We ran r2SCAN+rVV10 on CsReCl4 in Ama2 and found that its bulk modulus is 18 GPa. We ran r2SCAN on V4Ru5Zn in P4/mmm and found that its interband ε2 (0.5 eV) is 64, its interband ε2 (0.75 eV) is 48, its interband ε2 (1 eV) is 32, its interband ε2 (1.25 eV) is 32, its interband ε2 (1.5 eV) is 41 and its interband ε2 (2 eV) is 42. We ran r2SCAN on Y4Ga2Si5 in P2/m and found that its resistivity times mean free path along worst axis is 29.6 ×10⁻¹⁶ Ω m². When Ba2ZrIrO6 in Fm-3m is calculated with r2SCAN, the mean spins with what they induce (Ir) is 0.99 μB. When ZrFe2Si2(001) surface in I4/mmm is calculated with r2SCAN, the surface energy is 2.25 J/m². When La4Ir3Ge in Pmm2 is calculated with r2SCAN, the energy of formation is -0.80 eV per atom. When Mg5ScPd3Zn3 in Imm2 is calculated with HSE06 (remark: doubtful: it includes the strain energy of another functional's geometry), the energy of mixing from Sc2PdZn and Mg2PdZn in the Fm-3m structure is 9.714 meV/atom. When ScAuGe in P63mc is calculated with PBEsol, quasi-harmonic to first order, the mean linear thermal expansion at 300 K by PBEsol is 12.3 10⁻⁶/K, the mean linear thermal expansion from 300 to 1000 K by PBEsol is 12.7 10⁻⁶/K, the mean Grüneisen parameter at 300 K by PBEsol is 1.86 and the thermal pressure coefficient at 300 K by PBEsol is 4.03 MPa/K. When Li2ZnSiSe4 in I-4 is calculated with r2SCAN, the nearest neighbours (Si–Se) is 2.28 Å, the nearest neighbours (Zn–Se) is 2.45 Å and the nearest neighbours (Li–Se) is 2.52 Å. When Mg6SnPbNF in F-43m is calculated with LDA (remark: without LO-TO splitting), the top optical phonon is 505 cm⁻¹. We ran r2SCAN on Al2(HPO3)3·4H2O in P21 and found that its elastic constant (C11) is 52.0 GPa, its elastic constant (C12) is 21.6 GPa, its elastic constant (C13) is 24.4 GPa, its elastic constant (C22) is 114 GPa, its elastic constant (C23) is 32.4 GPa and its elastic constant (C33) is 32.3 GPa. We ran r2SCAN on Rh3Zn2 in P4/mmm and found that its nearest neighbours (Rh–Zn) is 2.57 Å and its nearest neighbours (Rh–Rh) is 2.68 Å. When La2RhSi3(0001) surface in P6/mmm is calculated with r2SCAN, the surface energy is 1.55 J/m². We ran r2SCAN on the (001) surface of Ca2Al(SO4)2ClF2·4H2O in I4/m (ending in F over 4 H, from the bulk band edges) and found that its surface ionization energy is 8.77 eV. When Cs4TlNp3O12 in Im-3m is calculated with r2SCAN, the energy above hull is 36 meV/atom, the cohesive energy is 5.15 eV/atom, the density is 7.53 g/cm³ and the formation energy with spin-orbit coupling is -2.578 eV/atom. When Pd4Pt5Cu in P4/mmm is calculated with r2SCAN, the mean Bader basin volume (Pd) is 13.9 Å³, the mean Bader basin volume (Pt) is 16.4 Å³ and the mean Bader basin volume (Cu) is 10.0 Å³.